Calculated properties

r2SCAN meta-GGA gives WRe₂C₂ in P6₃/mmc a 58.4 nm reflectivity calculated with time-dependent DFT of 42.2 %, a 30.4 nm reflectivity calculated with time-dependent DFT of 0.61 %, a 1/α at 58.4 nm (TDDFT) of 4.3 nm and a 1/α at 30.4 nm (TDDFT) of 23.9 nm.